Calculated properties

formula, space group, functional, remark, result
tetragonal Sr5Au2O8, "I4/mmm, no. 139", r²SCAN, -, vibrational free energy (50 K) 50 meV/atom; vibrational free energy (100 K) 47 meV/atom; vibrational free energy (200 K) 33 meV/atom; vibrational free energy (298 K) 11 meV/atom; vibrational free energy (600 K) -98 meV/atom; vibrational free energy (1000 K) -299 meV/atom
Ag5CuF8, I-4, r²SCAN and HSE06, signs depend on the cell's orientation, piezoelectric stress coefficient (e14) -0.01 C/m²; piezoelectric stress coefficient (e15) -0.03 C/m²; piezoelectric stress coefficient (e31) -0.46 C/m²; piezoelectric stress coefficient (e36) 0.06 C/m²